Calculated properties

Formula; Space group; Functional; Result
SnNb8C6As4; P2/m; r²SCAN; "volume of the conventional unit cell 291.6 Å³; number of formula units Z 1"
AlInS3; Pm-3m; MS-PBEl; "volume of the conventional unit cell (Z = 1) 101.9 Å³; volume per atom 20.38 Å³"
Au3Pt; P-6m2; MACE-MPA-0 (machine-learned potential); "volume of the conventional unit cell (Z = 1) 69.90 Å³; volume per atom 17.47 Å³"
ZrSc2SrO6; P4/mmm; MACE-MPA-0 (machine-learned potential); volume of the conventional unit cell (10 atoms) 130.3 Å³
CsAgAu2Se2; C2/m; PET-OMat-S (machine-learned potential); "volume of the conventional unit cell 420.8 Å³; number of formula units Z 2; volume per atom 35.07 Å³"
NbTaSrBa3O9; P3m1; r²SCAN; volume of the conventional unit cell (Z = 1) 234.7 Å³
sodalite-type MgO; -; LDA; "volume of the conventional unit cell (Z = 6) 168.9 Å³; volume per atom 14.07 Å³"
NbK2O3F; I4mm; HSE06; volume of the conventional unit cell (Z = 2) 215.3 Å³
Sn3TeSe5; P3m1; optB86b-vdW; "volume of the conventional unit cell (9 atoms) 244.5 Å³; volume per atom 27.16 Å³"
SnAg2BaS3Se; P1; PBEsol; "volume of the conventional unit cell 199.9 Å³; number of atoms in the cell 8"
AuCuAg2O4; Immm; r2SCAN+rVV10; volume of the conventional unit cell (Z = 2) 223.2 Å³
L12 Ni3Cr; Pm-3m; PBEsol; volume of the conventional unit cell (Z = 1) 42.71 Å³
AuLaS2; Pc; optPBE-vdW; "volume of the conventional unit cell (Z = 2) 231.1 Å³; volume per atom 28.88 Å³"
NbHfYO6; Pc; PBE; "volume of the conventional unit cell 220.5 Å³; number of atoms in the cell 18; volume per atom 12.25 Å³"
MoNO2F5; P1; r2SCAN+rVV10; "volume of the conventional unit cell 120.9 Å³; number of atoms in the cell 9"
HfV2H4; I41/a; r²SCAN; "volume of the conventional unit cell 226.8 Å³; number of atoms in the cell 28"